{"compound": "BaSrTi2N4", "space_group": "P4mm", "method": "r²SCAN shifted to the HSE06 gap", "theoretical E_onset − E_g [eV]": 0.12, "absorption threshold for vertical transitions at α = 10 μm⁻¹ [eV]": 3.12, "optical absorption coefficient for vertical transitions at a wavelength of 589 nm [per μm]": 7.9, "maximum theoretical PV efficiency for a 0.5-micrometer-thick absorber (direct absorption only) [%]": 21.4}
{"compound": "trigonal W-Mo-Cu-Al compound WMoCuAl9", "space_group": "P312", "method": "HSE", "density of states within about 0.4 eV of the Fermi energy [states/eV per atom]": 0.394}